DFT results

Calculations on Sc$_{2}$Se$_{3}$ (R$\bar{3}$m) with HSE06+D3 yield a cell volume V (hexagonal axes) of 367.9 Å³ and a number of atoms in the cell of 15.
Calculations on Rb2WO4 (C2/m) with r2SCAN meta-GGA yield a cell volume V of 572.0 Å³ and a number of atoms in the cell of 28.
With r2SCAN+D3(BJ), we obtain for PoPBr (P3m1) a unit-cell volume (Z = 1) of 83.40 Å³ and a volume per atom of 27.80 Å³.
With GFN1-xTB (tight binding), we obtain for C$_{5}$Ti$_{4}$ (I4/m) a unit cell volume (Z = 2) of 190.1 Å³.
With DFT (PBE), we obtain for B$_{2}$Ca$_{3}$Ni$_{13}$ (P6/mmm) a unit cell volume of 234.7 Å³, a number of atoms in the cell of 18 and a volume per atom of 13.04 Å³.
Calculations on BiCaSbZn (I4/mmm) with DFT (PBEsol) yield a cell volume (16 atoms) of 408.5 Å³ and a volume per atom of 25.53 Å³.
Calculations on Al$_{3}$GaN$_{4}$ (P3m1) with r2SCAN meta-GGA yield a unit cell volume of 86.14 Å³ and a number of formula units Z of 1.
Calculations on SiSn$_{2}$Ti$_{6}$ (P$\bar{6}$2m) with r2SCAN meta-GGA yield a volume of the unit cell (9 atoms) of 160.9 Å³.
With SevenNet-l3i5 (machine-learned potential), we obtain for MgCdZn2O4 (Amm2) a unit cell volume of 225.0 Å³, a number of atoms in the cell of 16 and a volume per atom of 14.06 Å³.
With MACE-MPA-0 (machine-learned potential), we obtain for Pt4TiGa3Ge4 (P-43m) a unit cell volume of 217.9 Å³ and a number of formula units Z of 1.
Calculations on LaPdSbO6 (P312) with r2SCAN meta-GGA yield a unit cell volume (9 atoms) of 124.2 Å³.
Calculations on L12-ordered CoPt$_{3}$ with r2SCAN meta-GGA yield a unit cell volume of 57.99 Å³ and a number of atoms in the cell of 4.
Calculations on Al$_{2}$AsIn$_{2}$Sb$_{3}$ (Cmm2) with r2SCAN meta-GGA yield a unit cell volume of 486.4 Å³ and a number of formula units Z of 2.
With r2SCAN meta-GGA, we obtain for LiO$_{3}$V (C2/c) a cell volume V (Z = 8) of 514.4 Å³.
Calculations on HfTe$_{6}$Ti$_{2}$ (P$\bar{3}$1m) with r2SCAN+rVV10 yield a cell volume (Z = 1) of 256.1 Å³.
With HSE06 hybrid DFT, we obtain for InOSn$_{3}$ (Pm$\bar{3}$m) a unit cell volume (Z = 1) of 114.7 Å³.